DFT results

Formula  Symmetry  Theory  Cell volume [Å³]  Number of formula units Z
Na2ClF  P4/mmm, #123  PBEsol  72.50  1
MgIn  P4/mmm  r2SCAN  45.36  1